Simulation summary

Compound; Symmetry; Method; Result; measured
cubic Mg₂RuZn; F4̄3m; DFT-r2SCAN; "theoretical density 5.75 g/cm^3; energy of cohesion 2.81 eV atom⁻¹; Fermi-level density of states 0.39 per eV per atom"; -
Cu2Be7Te8; Pm; DFT-r2SCAN; "theoretical density 5.38 g/cm^3; E_compound − E_competing phases 57 meV per atom; energy of cohesion 3.43 eV atom⁻¹"; -
tetragonal BaAl₂Sn₂; I4/mmm; DFT-r2SCAN; "theoretical density 4.98 g/cm^3; E_compound − E_competing phases 81 meV per atom; energy of cohesion 3.48 eV atom⁻¹; Fermi-level density of states 0.30 per eV per atom"; -
hexagonal Li₂O₂; P6̄m2; DFT-r2SCAN; "theoretical density 2.33 g/cm^3; E_compound − E_competing phases 31 meV per atom; energy of cohesion 3.71 eV atom⁻¹"; Li2O2 (hexagonal, P63/mmc): density = 2.31 g/cm³ (298 K)
InTe; C2/m; r2SCAN+rVV10; "theoretical density 5.72 g/cm^3; E_compound − E_competing phases 47 meV per atom; energy of cohesion 2.97 eV atom⁻¹"; InTe (I4/mcm): density = 6.29 g/cm³ (298 K)
Cu3CoO6; R3; r2SCAN+U; "theoretical density 6.25 g/cm^3; E_compound − E_competing phases 51 meV per atom"; -
tetragonal Bi₂OS₂; P4/nmm; r2SCAN+D4; "theoretical density 7.60 g/cm^3; E_compound − E_competing phases -7 meV per atom"; -
orthorhombic KTiF₄; Amm2; r2SCAN+U; "theoretical density 2.75 g/cm^3; E_compound − E_competing phases 25 meV per atom"; -